Computed values

1. BiFeLa3 (space group Pm-3m): r2SCAN+rVV10 density of states at the Fermi level with spin-orbit coupling 0.73 per eV per atom
2. amorphous Hf58Si27Al15 oxide: r2SCAN+rVV10 (remark: a learned potential made the glass; this method failed its lab check; its conductivities tend to be low) AF thermal conductivity at 600 K 0.839 W/mK
3. Li2O3Ta (space group Immm): r2SCAN meta-GGA number of 5d electrons per tantalum atom in filled states 2.8, occupied Ta 5d band center relative to the Fermi level -5.78 eV, number of 2p electrons per oxygen atom in filled states 5.1, occupied O 2p band center relative to the Fermi level -6.14 eV
4. AlInTe3 (space group Cc), tellurium self-interstitial, in the growth that favours it most: r2SCAN+rVV10 with HSE06 band edges defect formation energy ΔHD,q (q = +2, EF = EV) 0.93 eV, defect formation energy ΔHD,q (q = +1, EF = EV) 1.04 eV, defect formation energy ΔHD,q (q = 0, EF = EV) 1.26 eV, defect formation energy ΔHD,q (q = -1, EF = EV) 3.11 eV, defect formation energy ΔHD,q (q = -2, EF = EV) 4.36 eV